Task: estimate the PBEsol result for GaAl2N3 (I4/mmm, tetragonal) (ε_[100] = +2%, uniaxial) (remark: doubtful).
Answer: conduction-band effective mass 0.35 m0

Q: What does SCC-DFTB (tight binding) give for hexagonal diamond Si (P63/mmc) (at 8 GPa)?
A: The conduction-band effective mass is 0.16 m0.
Measurements on Si (phase not stated) at ambient pressure find an electron mass of 0.19 m_e (lowest value of the anisotropic mass).

Task: estimate the PBEsol result for ordered W0.75Mo0.25S2 (P-6m2, hexagonal).
Answer: conduction-band effective mass 0.53 m0

Q: What does PBEsol give for α-GeTe (R3m, rhombohedral) (+1.6% equibiaxial strain in (0001)) (remark: doubtful)?
A: The conduction-band effective mass is 0.11 m0.